Computed values

[HSE06] SnMo3Se2Te6 (space group P3m1, #156) (remark: doubtful: it includes the strain energy of another functional's geometry): formation energy = -0.26 eV/atom